[GGA-PBEsol] InHHfF6 [P1]: atomic volume = 18.3 Å³ per atom